First-principles data

crystal, space group, functional, remark, energy of mixing from Na2TlBiI6 and Na2TlBiBr6 in the R3 structure [meV/atom]
Na2TlBiI3Br3, "P1, triclinic", PBEsol+D3(BJ), doubtful: it includes the strain energy of another functional's geometry, 11.17